Computed values

With HSE (33% exact exchange), we obtain for a solid solution of 26 mol% AlN in GaN, Mg-doped at a level of 10^15 cm⁻³, grown under hydrogen (10^0 bar, 800 °C, anion share 1) and thermally annealed at 800 °C (remark: hydrogen from H2 or its compound with the anion, whichever gives it the lower chemical potential) an acceptor level above the valence band maximum of 0.577 eV.
With HSE (25% exact exchange in Si, 33% in Ge), we obtain for germanium containing 10^20.41 gallium atoms per cm³ and grown at 550 °C an acceptor level above the valence band maximum of 0.00983 eV.
Calculations on cubic GaN, doped with 10^16 cm⁻³ Mg, grown at 850 °C with anion share 0.9 and 10^0 bar of hydrogen, annealed at 590 °C with VASP (PBEsol with hybrid band edges) (remark: hydrogen from H2 or its compound with the anion, whichever gives it the lower chemical potential) yield an acceptor level above the valence band maximum of 0.127 eV.
With HSE (33% exact exchange) with PBEsol spin-orbit shift, we obtain for GaAs containing 10^18.93 Zn atoms/cm³, grown at 750 °C and anion richness 0.5 (0 = anion-poor, 1 = anion-rich) an acceptor level above the valence band maximum of 0.0236 eV.